Computed values

MgZrNiCd in F4̄3m, #216 / r²SCAN+rVV10 / total magnetic moment per formula unit: 0.00 μB
LuMnRuSi₂ in I4̄m2, #119 / HSE06 (remark: another spin order may be lower) / net moment: 2.97 μB/formula unit
LaMnIn5 in P4/mmm / rMS-RPBEl (remark: other calculations of this phase find no net moment) / net magnetic moment per formula unit: 3.14 μB
K₂GdCuMo₂O₁₀ in P1̄, #2 / HSE06 / net magnetic moment per formula unit: 0.00 μB
In₂CrTe₆ in P1, #1 / r²SCAN+rVV10 / magnetic moment: 0.00 μB/formula unit
ScPtCd in Cmcm, #63 / r²SCAN / total magnetic moment: 0.00 μB/formula unit
CoZn5 in Cm / r²SCAN / magnetic moment per formula unit: 0.00 μB
cubic perovskite CsCaF₃ / r²SCAN0 / total magnetic moment: 0.00 μB/formula unit
Mg₃Mn₃CrO₈ in C2/m, #12 / r²SCAN (remark: another spin order may be lower) / total magnetic moment: 1.3 μB/formula unit
RbCdAs in P4/nmm, #129 / r²SCAN / total spin moment: 0.00 μB per formula unit
CrReO₄ in C2/m, #12 / r²SCAN+U / total spin moment per formula unit: 0.00 μB
Fe10CoNi in P-1 / LDA (remark: another spin order may be lower) / net magnetic moment: 27.75 μB per formula unit
CaMg8Zn15S24 in P1 / r²SCAN / magnetic moment per formula unit: 0.00 μB
thortveitite-type Cu₂As₂O₇ / PBE+D3(BJ) (remark: not the ground state) / magnetic moment: 1.89 μB per formula unit
BaCa₂Cd₆P₆ in P3̄1m, #162 / r²SCAN / net moment: 0.00 μB/formula unit
YPt in Pm-3m / r²SCAN / net moment: 0.00 μB/formula unit
LiCoTaO₄ in P4₃22, #95 / r²SCAN / net moment: 0.00 μB per formula unit
SrMg₃Pt₂ in P6/mmm, #191 / r²SCAN / net moment: 0.00 μB per formula unit
V₅MnFe₄ in P4/mmm, #123 / r²SCAN (remark: doubtful; another spin order may be lower) / net moment: 3.37 μB/formula unit
Pd8In2Te in P4/mmm / r²SCAN / net magnetic moment per formula unit: 0.00 μB
FePd₂Ni in I4/mmm, #139 / r²SCAN / net moment per formula unit: 4.69 μB
ScFe₆Ge₆ in P6/mmm, #191 / PBE / magnetic moment: 0.00 μB/formula unit
Hg3CrS2F6 in P-3m1 / r²SCAN+rVV10 (remark: the magnetic order is undecided) / net magnetic moment per formula unit: 2.00 μB
HfZr₃C₄ in Pm3̄m, #221 / r²SCAN / net magnetic moment per formula unit: 0.00 μB
CsNaH₂ in Cmcm, #63 / r²SCAN / magnetic moment: 0.00 μB/formula unit
CoPt₆Ge in Fmmm, #69 / r²SCAN / total magnetic moment: 0.00 μB/formula unit
BeAlB in F4̄3m, #216 / r²SCAN+rVV10 / magnetic moment: 0.00 μB per formula unit
Ca₄CdSi₇ in P6̄m2, #187 / r²SCAN / total spin moment per formula unit: 0.00 μB
Ca₂Sn in P6̄2m, #189 / r²SCAN+rVV10 / magnetic moment: 0.00 μB/formula unit
BaTi(BO₃)₂ in P3̄1c, #163 / r²SCAN+rVV10 / magnetic moment: 0.00 μB/formula unit
Li₂HgBr₄ in I4̄, #82 / HSEsol / total magnetic moment: 0.00 μB/formula unit
HfTaMn₂ in P4/mmm, #123 / r²SCAN / net moment: 0.51 μB per formula unit